orthorhombic NiRuW₂ (Cmcm); r2SCAN; volume of the conventional unit cell (16 atoms) 222.1 Å³